Au1 K1 Te1 [Pmma, orthorhombic], temperature: 600, doping: 20 / DFT-r2SCAN / conductivity mass with 10²⁰ electrons per cm³ at 600 K: 0.45 mₑ / complexity factor with 10²⁰ electrons per cm³ at 600 K: 1.6 / peak power factor with electrons at 600 K for 10 fs along the best axis: 25.4 μW/(cm K²) / conductivity mass with 10²⁰ holes per cm³ at 600 K: 0.43 mₑ / complexity factor with 10²⁰ holes per cm³ at 600 K: 5.3 / peak power factor with holes at 600 K for 10 fs along the best axis: 83.8 μW/(cm K²)